AcMgReO6 in P312 was studied in DFT-r2SCAN, where its energy above hull equals 12 meV/atom, its cohesive energy equals 5.96 eV/atom, its density equals 7.08 g/cm³ and its formation energy with spin-orbit coupling equals -2.638 eV/atom.
C6H13Cl2CoN5O4 in P-1 was studied in r²SCAN+rVV10, where its field gradient Vzz (Co) equals 10.1 ×10²¹ V/m², its field gradient's asymmetry (Co) equals 0.70, its quadrupole coupling size (Co) equals 103 MHz and its highest NQR line (Co) equals 20.8 MHz.
Zr3TiSb2 in Immm was studied in DFT-r2SCAN, where its elastic constant (C11) equals 150 GPa, its elastic constant (C12) equals 94.8 GPa, its elastic constant (C13) equals 77.5 GPa, its elastic constant (C22) equals 154 GPa, its elastic constant (C23) equals 95.2 GPa and its elastic constant (C33) equals 213 GPa.
Within r²SCAN+rVV10, Fe₂Tl₃Se₄ in C2/m, monoclinic is found to have a theoretical least direct gap of 0.76 eV and a theoretical band gap with spin-orbit coupling of 0.69 eV.
Sn₂Hf₆P in P-62m, hexagonal was studied in DFT-r2SCAN, where its elastic constant (C11) equals 226 GPa, its elastic constant (C12) equals 79.4 GPa, its elastic constant (C13) equals 107 GPa, its elastic constant (C33) equals 169 GPa and its elastic constant (C44) equals 85.8 GPa.
Within r²SCAN+rVV10, Na2LiY3Se6 in C2/m is found to have a mean Bader charge (Na) of 0.86 e, a mean Bader charge (Li) of 0.92 e, a mean Bader charge (Y) of 1.97 e and a mean Bader charge (Se) of -1.42 e.
Within DFT-r2SCAN, Ag₂MgTeSe₄ in Imma, orthorhombic (-0.5% biaxial strain parallel to (010)) is found to have a volume of 22.3 Å³/atom.
The (021) surface of B33 NiHf in Cmcm, orthorhombic (outermost layer Hf, subsurface Hf) was studied in DFT-r2SCAN, where its work function equals 3.91 eV.
Within DFT-r2SCAN, NiCoZr₂ in P-1, triclinic is found to have an elastic constant (C45) of -2.6 GPa, an elastic constant (C46) of -1.6 GPa and an elastic constant (C56) of -20.9 GPa.
Within DFT-r2SCAN, HfTa3Ni3Al5 in Cm is found to have a volume of 14.6 Å³/atom.
Al₃Cu in P6₃/mmc, hexagonal was studied in DFT-r2SCAN, where its volume equals 15.4 Å³/atom.
ZrCu₂Na₂Te₄ in C2/m, monoclinic was studied in DFT-r2SCAN, where its lowest optical phonon at the zone centre (negative if imaginary) equals 27.52 cm⁻¹.